Crystal	Space group	Theory	Remark	Result
BaPdP2	Cmcm, no. 63	r²SCAN+rVV10	-	unit cell volume (Z = 4) 377.3 Å³
rutile-type ZrO2	-	DFT-r2SCAN	-	unit cell volume 77.31 Å³; number of atoms in the cell 6
Al5Sn	Cmmm, no. 65	DFT-PBEsol	-	unit cell volume (12 atoms) 216.4 Å³
LuYO3	P6_3/mmc, no. 194	DFT-r2SCAN	-	unit cell volume 148.8 Å³; number of atoms in the cell 10
VOF3	P1	r²SCAN+rVV10	-	unit cell volume 241.6 Å³; number of formula units Z 4
Si3As2O9	I-43m, no. 217	DFT-r2SCAN	-	unit cell volume (56 atoms) 720.7 Å³; volume per atom 12.87 Å³
TiHfCN	R3m, no. 160	DFT-PBE	-	unit cell volume (hexagonal axes) 133.0 Å³; number of atoms in the cell 12
Ge3Si3N8	Pm	optB88-vdW	-	unit cell volume 165.2 Å³; number of formula units Z 1
AgZnGaSe3	Cm, no. 8	MACE-MPA-0 (machine-learned potential)	-	unit cell volume 301.9 Å³; number of formula units Z 2
V2Co3Ni	C2, no. 5	DFT-r2SCAN	doubtful	unit cell volume (Z = 2) 136.4 Å³; volume per atom 11.36 Å³
TiOsIn2	F-43m, no. 216	CAM-B3LYP	-	unit cell volume 275.7 Å³; number of atoms in the cell 16
rock-salt InN	Fm-3m	DFT-r2SCAN	-	unit cell volume 100.9 Å³; number of formula units Z 4